Simulation summary

| Crystal | Symmetry | System | Theory | Remark | Result | experimental value |
|---|---|---|---|---|---|---|
| Al4P2AsSb | R3m | - | DFT-PBEsol | - | lowest Γ-point phonon frequency excluding acoustic modes (imaginary reported as negative) 48.44 cm⁻¹; κl,avg (300 K) 22.17 W/(m·K); κL (⊥ c, 300 K) 28.14 W/(m·K); isotropic average of the lattice thermal conductivity tensor at 300 K in the absence of isotopic disorder 22.32 W/(m·K) | - |
| orthorhombic Ga5 P4 Sb1 | Imm2, No. 44 | - | DFT (LDA) | - | atomic volume 21 Å^3/atom | - |
| Zr2Nb2CN | P4mm | - | DFT-r2SCAN | - | near-Fermi-level density of states (DOS, window half-width ≈ 0.4 eV) 0.657 states/eV per atom | - |
| monoclinic Ca3Al2As4 (calcium aluminum arsenide) | C2/c, No. 15 | As vacancy defect, Wyckoff position 8f (0.15, 0.09, 0.94), at the chemical potential limit most favorable to the defect | r2SCAN with HSE06 band edges | further charges may be stable | formation energy (charge +3, Fermi level at VBM) 1.27 eV; formation energy (charge +2, Fermi level at VBM) 1.12 eV; formation energy (charge +1, Fermi level at VBM) 1.00 eV; formation energy (charge 0, Fermi level at VBM) 2.00 eV; formation energy (charge -1, Fermi level at VBM) 3.27 eV; formation energy (charge -2, Fermi level at VBM) 4.86 eV | - |
| tetragonal Zr2NiRuSb2 (zirconium nickel ruthenium antimonide) | I-42d, No. 122 | - | GW (G0W0@r2SCAN) | - | quasiparticle residue at the top of the valence band 0.76; Z_CBM 0.74 | - |
| AsTe3 | Cmmm | - | r2SCAN+rVV10 | - | interband contribution to ε2 at 3 eV 1.5; interband contribution to ε2 at 5 eV 0.70 | - |
| monoclinic Cd2Sn3O8 (cadmium tin oxide) | C2/m, No. 12 | at 3 gigapascals | DFT-r2SCAN | - | lowest Γ-point phonon frequency excluding acoustic modes (imaginary reported as negative) 102.7 cm⁻¹; mean electronic dielectric constant ε∞ 3.955; directionally averaged long-wavelength refractive index 1.989 | - |
| Sc3Zr6Hg4B16 | P-3m1 | - | r2SCAN, for its lowest face | - | surface energy 0.33 J m-2; WF 4.44 eV | - |
| β1-K2ThF6 | - | - | r2SCAN shifted to the HSE06 gap | - | refractive index perpendicular to the c axis at 589 nm 1.50; refractive index at 589 nm for light polarized along c 1.51 | K2ThF6 (phase not stated): refractive index 1.463 (at 589 nm, least principal value), refractive index 1.488 (at 589 nm, middle principal value) |
| rhombohedral Li-Pd-Hg-Pb compound Li2Pd4HgPb | R-3m, No. 166 | - | DFT-r2SCAN | - | calculated energy gap 0.0 eV | - |
| tetragonal Ti-Au-In compound TiAuIn2 | P4/mmm, No. 123 | uniaxial [001] strain of -2.4% | DFT-r2SCAN | - | near-Fermi-level density of states (DOS, window half-width ≈ 0.2 eV) 0.516 states/eV per atom; mean Fermi velocity ⟨vF⟩ 4.483 10⁵ m/s; E_strained − E_unstrained 3.424 meV atom⁻¹; axial stress under uniaxial loading (tensile positive) -2.365 GPa | - |
| Ba4CrPa3O12 | Im-3m | - | DFT-r2SCAN | has imaginary modes; without LO-TO splitting | highest optical phonon frequency at Γ 606 cm⁻¹ | - |
| triclinic C15H13KN2OS2 | P-1, No. 2 | - | r2SCAN+rVV10 | - | heat of formation -0.1 eV atom⁻¹ | - |
| monoclinic Cs2LiVF6 (cesium lithium vanadium fluoride) | C2/m, No. 12 | - | r2SCAN+SOC | - | V orbital magnetic moment (spin quantization axis along b) -0.037 μ_B | - |
| tetragonal Ba-Sr-Pt compound Ba2Sr2Pt | P4/mmm, No. 123 | - | DFT-r2SCAN | - | reflection dip wavelength λ_dip 450 nm; reflectance at the local minimum of the reflection spectrum 24 % | - |
| triclinic Na4TcO5 (sodium technetium oxide) | P-1, No. 2 | - | r2SCAN shifted to the HSE06 gap | - | principal index of refraction at λ = 589 nm with vibration direction 18° from c 1.75; refractive index at 589 nm nearly normal to the ac plane 2.25; n(589 nm) at 10° from the a axis 3.15 | - |
| triclinic Tl2FeF6 (thallium iron fluoride) | P-1, No. 2 | - | r2SCAN+U | - | DOS at the Fermi level 0.16 per eV per atom | - |
| rhombohedral La-Rh-Ir-Au compound La6RhIr2Au | R3, No. 146 | - | DFT-r2SCAN | - | heat of formation -0.7 eV atom⁻¹ | - |
| Sr5SnTe6 | C2/m | - | r2SCAN+rVV10 | - | pressure derivative of the band gap -91.3 meV/GPa; calculated volumetric deformation potential of the energy gap 3.46 eV; calculated direct band gap deformation potential ∂Eg,dir/∂ln V 3.14 eV; bulk modulus (K) 37.8 GPa | - |
| Y3MgCu2 | P4/mmm | - | DFT-r2SCAN | - | plasma frequency ωp 3.82 eV; rms electron group velocity at EF 4.56 ×10⁵ m/s; ρλ 16.3 ×10⁻¹⁶ Ω m²; lowest free-carrier plasma energy 3.16 eV; maximum plasma frequency 4.12 eV; resistivity–mean free path product along the best axis 14.5 ×10⁻¹⁶ Ω m² | - |
| orthorhombic Sc-Co-In compound Sc2Co2In | Immm, No. 71 | - | DFT-r2SCAN | - | Sc 3d projected DOS at the Fermi level (states/eV per Sc atom) 0.57; Co 3d projected DOS at the Fermi level (states/eV per Co atom) 0.59; In 5s projected DOS at the Fermi level (states/eV per In atom) 0.025; In 5p projected DOS at the Fermi level (states/eV per In atom) 0.46 | - |
| monoclinic Ge1 Na1 O5 Sb1(10-1) slab | C2/c, No. 15 | - | r2SCAN+rVV10 | - | surface energy per unit area 1.5 J m-2 | - |
| hexagonal Ba-Sr-Ga-Sn compound Ba2Sr3Ga5Sn | P-6m2, No. 187 | - | DFT-r2SCAN | metallic, and in good metals electrons carry most of the heat | B/G ratio 1.53; longitudinal elastic wave velocity (vl) 3.64 km/s; shear-wave speed cs 2.15 km/s; Debye-averaged speed of sound 2.39 km/s; Debye temperature (ΘD) 231 K; minimum lattice contribution to the thermal conductivity 0.47 W/(m·K) | - |
| monoclinic Mg3Zr2TiN6 (magnesium zirconium titanium nitride) | C2/m, No. 12 | - | DFT-r2SCAN | - | atomic volume 11 Å^3/atom | - |
| zinc-blende GaAs | F-43m | interstitial H | DFT-HSE06 | - | spin magnetic moment in the +1 charge state 0 μ_B; spin magnetic moment in the -1 charge state 0 μ_B | - |
| hexagonal Ta-Be-Al compound Ta2Be3Al | P63/mmc, No. 194 | - | DFT-r2SCAN | - | N(EF) including spin-orbit coupling 0.55 per eV per atom; cohesive energy including spin-orbit coupling 5.32 eV atom⁻¹ | - |
| orthorhombic Sc-Zr-Ir-Ga compound ScZrIr2Ga4 | Amm2, No. 38 | - | DFT-r2SCAN | - | elastic stiffness constant C44 30.0 GPa; elastic stiffness constant C55 67.8 GPa; elastic stiffness constant C66 90.9 GPa | - |
| RbHgCrF6 | P312 | - | r2SCAN+U | - | magnetic moment per atom 0.0 μB per atom | - |
| rhombohedral Bi1 Sb1 Te3 | R3m, No. 160 | - | r2SCAN+rVV10 shifted to the HSE06 gap | - | calculated absorption onset energy minus bandgap 0.21 eV; direct optical absorption onset E_onset at 10 μm⁻¹ 1.13 eV; direct absorption coefficient at 589 nm 110 per μm; ideal PCE at 0.5 μm absorber thickness (direct transitions only) 18.3 % | - |
| cubic Ti-Ir compound TiIr7 | Fm-3m, No. 225 | - | GFN1-xTB (tight binding) | without LO-TO splitting | highest optical phonon frequency at Γ 172 cm⁻¹ | - |
| orthorhombic Ti-W-Ir compound Ti3WIr2(130) slab | Cmmm, No. 65 | outermost layer 3 Ti, subsurface WIr2 and, on the other side, outermost layer WIr2, subsurface 3 Ti | DFT-r2SCAN | - | average surface formation energy 3.22 J m-2; isotropic part of the mean tensile surface stress 1.9 N/m | - |
| PbVSbO6 | P312 | - | DFT-HSE06 | - | calculated energy gap 1.6 eV | - |